DFT results

| Crystal | Symmetry | Method | Result |
|---|---|---|---|
| intermetallic IrCu8 | I4/mmm | SevenNet-l3i5 (machine-learned potential) | conventional cell volume 220.8 Å³; number of atoms in the cell 18; volume per atom 12.27 Å³ |
| wurtzite AlSb | - | PET-MAD-S 1.6 (machine-learned potential) | conventional cell volume (4 atoms) 118.2 Å³ |
| MgGa(CN2)2(OH) | Cc | r2SCANh | cell volume V (80 atoms) 833.6 Å³; volume per atom 10.42 Å³ |
| lithium neodymium titanium oxide (LiNdTi2O6) | Pmc21 | r2SCAN | conventional cell volume (Z = 2) 225.0 Å³ |
| AsAl2CNO | R-3m | r2SCAN | unit cell volume (hexagonal axes, Z = 6) 409.6 Å³ |
| intermetallic Rh5Pb | Cmmm | PBEsol | volume of the conventional unit cell 178.3 Å³; number of atoms in the cell 12 |
| ScAsSe2Te2 | P-6m2 | PBE+D3(BJ) | conventional cell volume (Z = 1) 149.1 Å³ |
| Fe2ScO2F5 | P21/c | r2SCAN+U | unit cell volume 487.2 Å³; number of atoms in the cell 40 |
| CaZr(BO3)2 | R-3 | r2SCAN+rVV10 | conventional cell volume (hexagonal axes) 336.9 Å³; number of atoms in the cell 30 |
| NiS2 | P-3m1 | r2SCAN+rVV10 | cell volume V 47.22 Å³; number of formula units Z 1 |
| zirconium titanium oxide (ZrTiO4) | P2/c | CHGNet 0.3.0 (machine-learned potential) | cell volume V 159.2 Å³; number of atoms in the cell 12 |
| intermetallic TiRuNiAl | P4mm | PBEsol | conventional cell volume 52.53 Å³; number of formula units Z 1 |
| In3Al2BP6 | P3m1 | MACE-MPA-0 (machine-learned potential) | cell volume (12 atoms) 265.8 Å³; volume per atom 22.15 Å³ |
| iron gold antimonide (FeAuSb4) | P2/m | r2SCAN | unit cell volume (Z = 1) 137.6 Å³ |
| intermetallic La2Rh3Cd | R-3m | PET-MAD-S 1.6 (machine-learned potential) | cell volume (hexagonal axes, 18 atoms) 361.1 Å³ |
| TiSnSi2O8 | Pmmm | PBE | cell volume V 236.6 Å³; number of atoms in the cell 24 |
| intermetallic TaPt2 | I4/mmm | MS-PBEl | unit cell volume 95.45 Å³; number of atoms in the cell 6 |
| magnesium indium titanium oxide (MgIn2TiO6) | R3 | r2SCAN | volume of the unit cell (hexagonal axes, 30 atoms) 341.7 Å³ |
| HfNF | Pbcm | HSE06 | cell volume V (Z = 4) 151.4 Å³ |
| In4AlAs4Sb | R3m | LDA | unit-cell volume (hexagonal axes) 831.0 Å³; number of atoms in the cell 30; volume per atom 27.70 Å³ |
| Cu2SnTe3 | Imm2 | r2SCAN+D3(BJ) | unit cell volume 337.8 Å³; number of atoms in the cell 12 |
| Sr2TeSe | P4/mmm | PBE | conventional cell volume (4 atoms) 139.5 Å³; volume per atom 34.86 Å³ |
| intermetallic Ta4AlSn | I422 | HSE06 | conventional cell volume 217.9 Å³; number of formula units Z 2 |
| BeHfSiO5 | P1 | r2SCAN | cell volume (8 atoms) 87.28 Å³ |